Calculated properties

C2/m Nb2Se(001) on P42/nmc ZrO2(001) was studied in r2SCAN+rVV10 with HSE06 band edges (remark: this method failed a lab check: a barrier's change between two metals on one substrate), where its electron barrier equals 0.86 eV and its hole barrier equals 4.84 eV.

Within r2SCAN+rVV10 with HSE06 band edges, L12 CuAu3(100) deposited on hexagonal BeO(10-10) (remark: this method failed a lab check: a barrier's change between two metals on one substrate) is found to have an electron barrier of 5.52 eV and a hole barrier of 4.07 eV.

YSb on H-terminated diamond(111) was studied in r2SCAN with HSE06 band edges (remark: this method failed its lab check), where its electron barrier equals 3.07 eV and its hole barrier equals 2.23 eV.

Within r2SCAN with HSE06 band edges, TaNi2 on In2AsP(110) (remark: this method failed its lab check) is found to have an electron barrier of -0.13 eV and a hole barrier of 0.88 eV.

Within r2SCAN+rVV10 with HSE06 band edges, trigonal TiTe2(0001) deposited on rhombohedral CaCO3(0001) (remark: this method failed a lab check: a barrier's change between two metals on one substrate) is found to have an electron barrier of 4.54 eV and a hole barrier of 2.59 eV.

Within r2SCAN, Ga_Si substitutional impurity at the CoSi2(001)∥Si(001) interface, half-monolayer Co structure (1.69×10¹⁴ per cm²) (remark: an idealized interface; this method failed its lab check) is found to have an electron barrier of 0.64 eV and a hole barrier of 0.14 eV.

Within r2SCAN+rVV10 with HSE06 band edges, trigonal Ta2C(10-10) deposited on cubic SrS(100), coincidence cell 2 (remark: this method failed a lab check: a barrier's change between two metals on one substrate) is found to have an electron barrier of 0.249 eV and a hole barrier of 3.17 eV.

3C-SiC(110) contacted by ErAu was studied in r2SCAN with HSE06 band edges (remark: this method failed its lab check; 4f levels left out), where its electron barrier equals 0.74 eV and its hole barrier equals 1.48 eV.